Pd2LuLi in Fm-3m by PBEsol => unit cell volume 268.0 Å³, number of atoms in the cell 16
BaC2 in C2/c by PBEsol => unit cell volume (Z = 4) 272.1 Å³, volume per atom 22.67 Å³
PtVS2Se2 in P-3m1 by PBE+D3(BJ) => unit cell volume (Z = 1) 112.1 Å³
Ni4Cu2Pt in P-1 by EAM (force field) => unit cell volume (Z = 1) 79.22 Å³, volume per atom 11.32 Å³
Na4H3F in Pm-3m by PBE => unit cell volume (8 atoms) 110.5 Å³
MnNi3Mg3O8 in R-3m by HSE06 => unit cell volume (hexagonal axes, 45 atoms) 435.1 Å³
MnCaI4 in C2/m by r²SCAN+U+rVV10 => unit cell volume 445.2 Å³, number of atoms in the cell 12, volume per atom 37.10 Å³
B20 PtAl in P213 by PET-OMAD-S (machine-learned potential) => unit cell volume (8 atoms) 115.2 Å³
PdPt2B in Imma by HSE12s => unit cell volume (16 atoms) 217.0 Å³
La2Co2AlAs in P4mm by PET-OMat-S (machine-learned potential) => unit cell volume (6 atoms) 127.7 Å³
Al4IrCeSi2 in P4/mmm by r²SCAN => unit cell volume (8 atoms) 143.8 Å³, volume per atom 17.97 Å³
Ir16CuSr7O48 in P31m by r²SCAN => unit cell volume 1006 Å³, number of atoms in the cell 72, volume per atom 13.97 Å³
Cu2CdSnSe2S2 in Fmm2 by HSE06 => unit cell volume 740.1 Å³, number of formula units Z 4, volume per atom 23.13 Å³
ZnSrAsI in R-3m by optB88-vdW => unit cell volume (hexagonal axes) 736.7 Å³, number of formula units Z 6
GaNaTe2 in I4/mcm by HSE06+D3 => unit cell volume (16 atoms) 419.4 Å³
MoGeSi in I4mm by PBEsol => unit cell volume (Z = 2) 84.37 Å³
SnS2 in P42/nmc by HSE06+D3 => unit cell volume (Z = 2) 148.6 Å³
ZnMgLi2As2 in I-42d by r²SCAN => unit cell volume (24 atoms) 440.9 Å³
Ag2PdSn in Pm by PBEsol => unit cell volume 137.6 Å³, number of atoms in the cell 8, volume per atom 17.20 Å³
HfCs2O3 in Cmce by PBEsol => unit cell volume 1154 Å³, number of formula units Z 8
ZnFeRbAs2 in I-4m2 by r²SCANh => unit cell volume 240.4 Å³, number of atoms in the cell 10
HfTaO3(BO3) in R3 by PBE => unit cell volume (hexagonal axes) 312.4 Å³, number of formula units Z 3
rock-salt TaC in Fm-3m by SevenNet-l3i5 (machine-learned potential) => unit cell volume (8 atoms) 90.00 Å³, volume per atom 11.25 Å³
AlNi9Cr2 in P4/mmm by r²SCAN => unit cell volume (Z = 1) 131.5 Å³
B3N2P in I-4m2 by PBEsol => unit cell volume 91.19 Å³, number of atoms in the cell 12
CuBaSeF in P4/nmm by PET-MAD-S 1.6 (machine-learned potential) => unit cell volume (8 atoms) 163.3 Å³
Sn3Hg3Se2Te4 in Cm by PET-OMAD-S (machine-learned potential) => unit cell volume (24 atoms) 654.1 Å³, volume per atom 27.25 Å³
NiSi in C2/m by r²SCAN => unit cell volume 95.84 Å³, number of atoms in the cell 8
zinc-blende BP by r²SCAN+D3(BJ) => unit cell volume (Z = 4) 91.94 Å³
EuFrF3 in Pm-3m by r²SCAN => unit cell volume 110.7 Å³, number of atoms in the cell 5, volume per atom 22.14 Å³
CoPtMo2 in P3m1 by PBEsol => unit cell volume 56.35 Å³, number of formula units Z 1, volume per atom 14.09 Å³
Cs3K3BrCl2I3 in Cm by LDA => unit cell volume 927.9 Å³, number of formula units Z 2